Task: estimate the DFT (r2SCAN) result for ZnFe<sub>7</sub> [Fm-3m].
Answer: density of electronic states at ε<sub>F</sub> 0.54 per eV per atom

Task: estimate the SevenNet-l3i5 (machine-learned potential) result for Cr<sub>2</sub>LuYO<sub>8</sub> [Pmma] (superlattice with 2/2 periodicity).
Answer: B<sub>0</sub> 131 GPa

Q: What does the study of a defect (r2SCAN, against HSE06's band edges) give for interstitial Ag in MgHgSi2As4 [I-4]?
A: The E<sub>form</sub> (mid-gap Fermi level, growth conditions favoring the defect) is 1.47 eV and the midgap interstitial formation energy E<sub>form</sub> relative to the elemental phase is 1.47 eV.

Task: estimate the DFT (r2SCAN) result for Pd<sub>21</sub>Mn<sub>11</sub> [P4/mmm].
Answer: G-modulus 59.7 GPa, modulus of elasticity in tension 158 GPa, Poisson coefficient 0.33, ρ 9.92 g/cm3, inverse volume compressibility 152 GPa and universal anisotropy factor A<sub>U</sub> 1.3

Q: What does r2SCAN+rVV10 give for U<sub>2</sub>CeK<sub>3</sub>Te<sub>6</sub> [C2/m]?
A: The electron effective mass along the b axis is 7.8 m_0, the electron eff. mass (3° off the (100) normal) is 8.0 m_0 and the electron mass 3° off the c-axis is 10 m_0.

Q: What does r2SCAN+SOC give for orthorhombic BaSi2 [Pnma] (remark: The undoped crystal's own electrons and holes change the coefficient by 10 μV/K or more up to 10¹⁸ per cm³ at 900 K, and the second set's often at heavier doping and lower temperature too. Those values hang on the gap, and on giving electrons and holes the same relaxation time. r2SCAN usually makes a gap too narrow. HSE06 gives these bands a gap of 1.28 eV)?
A: The 600 K intrinsic carrier concentration is 6.3e+15 cm^-3 and the 900 K intrinsic carrier concentration is 4.5e+17 cm^-3.

Task: estimate the DFT (r2SCAN) result for LiMg2NpO6 [R3].
Answer: energy above the hull (EAH) 90 meV per atom, E<sub>coh</sub> 5.33 eV per atom, ρ 5.64 g/cm3 and spin-orbit-corrected formation energy per atom -2.729 eV per atom

Q: What does hybrid DFT (HSE06) give for AuPd<sub>4</sub>Hf [F-43m]?
A: The B<sub>0</sub> is 177 GPa.

Q: What does r2SCAN with HSE06 band edges give for the interface between Ti<sub>3</sub>Mo and a-Al<sub>2</sub>O<sub>3</sub> (remark: a learned potential made the glass; doubtful)?
A: The hole Schottky barrier is 4.52 eV.

Q: What does DFT (r2SCAN) give for W<sub>10</sub>Si<sub>3</sub>B<sub>3</sub> [Fmm2]?
A: The G-modulus is 138 GPa, the modulus of elasticity in tension is 360 GPa, the Poisson coefficient is 0.30, the ρ is 15.5 g/cm3, the inverse volume compressibility is 305 GPa and the universal anisotropy factor A<sub>U</sub> is 0.21.

Q: What does r2SCAN with HSE06 band edges give for P on the S site in arsenopyrite (iron arsenic sulfide) (in the growth environment that most promotes this defect)?
A: The formation energy (charge 0, Fermi level at VBM) is 0.44 eV and the formation energy (charge -1, Fermi level at VBM) is 0.99 eV.

Q: What does r2SCAN+SOC give for electrons in LiPF6 [R-3]?
A: The S at carrier concentration 1e+18 cm⁻³ and T = 600 K is -550 μV K⁻¹, the S at carrier concentration 1e+19 cm⁻³ and T = 600 K is -354 μV K⁻¹, the S at carrier concentration 1e+20 cm⁻³ and T = 600 K is -169 μV K⁻¹ and the S at carrier concentration 1e+21 cm⁻³ and T = 600 K is -48 μV K⁻¹.

Task: estimate the r2SCAN with HSE06 band edges result for an O vacancy in calcio-olivine (dicalcium silicate) (defect on 8d at 0.16, 0.56, 0.3, under the growth conditions where it forms most easily) (remark: further charges may be stable).
Answer: formation energy (charge +2, Fermi level at VBM) -5.32 eV, formation energy (charge +1, Fermi level at VBM) -2.08 eV and formation energy (charge 0, Fermi level at VBM) 1.16 eV

Q: What does r2SCAN+rVV10 give for a-Si<sub>0.9</sub>B<sub>0.1</sub>O<sub>0.653</sub>N<sub>0.865</sub> (remark: a learned potential made the glass)?
A: The mean Z*_B is 2.02 e, the mean Z*_N is -2.22 e, the mean Z*_O is -1.87 e and the mean Z*_Si is 3.28 e.

Task: estimate the r2SCAN+rVV10 result for the Immm Na<sub>2</sub>PtO<sub>2</sub>(011)/Fd-3m Si(110) interface, coincidence cell 2.
Answer: ideal work of separation (W<sub>sep</sub>) 1.10 J/m^2, shortest interfacial contact distance 1.77 Å and interface dipole Δ -3.51 eV

Task: estimate the DFT (r2SCAN) result for rhombohedral Rb2LiGa3F12 [R-3m].
Answer: principal component of the electric field gradient at the rubidium site 0.85 ×10²¹ V/m², Rb quadrupolar asymmetry parameter η<sub>Q</sub> 0.00, Rb NQCC (absolute value) 2.74 MHz, maximum rubidium nuclear quadrupole resonance (NQR) frequency 1.37 MHz, principal component of the electric field gradient at the lithium site 0.028 ×10²¹ V/m² and Li quadrupolar asymmetry parameter η<sub>Q</sub> 0.00

Q: What does r2SCAN shifted to the HSE06 gap give for 9R-barium ruthenate [R-3m]?
A: The calculated absorption onset energy minus bandgap is 0.13 eV, the energy at which direct absorption first reaches 10 per micrometre is 1.54 eV and the limiting efficiency of a 0.5-micrometre-thick solar cell based on the direct absorption spectrum is 28.2 %.

Task: estimate the DFT (r2SCAN) result for AlZnNiLa [R3m].
Answer: reflectance at 450 nm 48 %, reflectance at 550 nm 50 %, reflectance at 633 nm 58 % and reflectance at 650 nm 58 %

Task: estimate the BLYP result for SnSr<sub>2</sub>Se<sub>5</sub> [P2<sub>1</sub>2<sub>1</sub>2].
Answer: E<sub>form</sub> -1.17 eV per atom

Task: estimate the r2SCAN with HSE06's shift result for a-(Al<sub>2</sub>O<sub>3</sub>)<sub>0.472</sub>(ZnO)<sub>0.425</sub>(P<sub>2</sub>O<sub>5</sub>)<sub>0.102</sub> (remark: a learned potential made the glass).
Answer: calculated band gap energy by the Tauc method 4.529 eV and index of refraction (n) for 633 nm light 1.667

Q: What does r2SCAN+U give for VNbO<sub>4</sub> [C2/m]?
A: The G-modulus is 62.1 GPa, the modulus of elasticity in tension is 167 GPa, the Poisson coefficient is 0.34, the ρ is 4.49 g/cm3, the inverse volume compressibility is 177 GPa and the universal anisotropy factor A<sub>U</sub> is 0.79.

Task: estimate the r2SCAN+rVV10 result for BiCa<sub>3</sub>Te [Cmce].
Answer: V/N 32.6 Å^3/atom

Task: estimate the B3LYP result for ZnMnBaF<sub>6</sub> [P312].
Answer: calculated band gap 4.80 eV

Task: estimate the r2SCAN with HSE06's shift result for amorphous Si61B26Ba7Ti6 oxide (remark: a learned potential made the glass).
Answer: calculated band gap energy by the Tauc method 5.190 eV and index of refraction (n) for 633 nm light 1.528